crystal	symmetry	functional	electronic density of states at the Fermi level N(EF) [per eV per atom]
Tl2Cu2MnTe4	C2/m, No. 12	r2SCAN+rVV10	0.43
Li6CdTl5	Immm, No. 71	DFT (r2SCAN)	0.31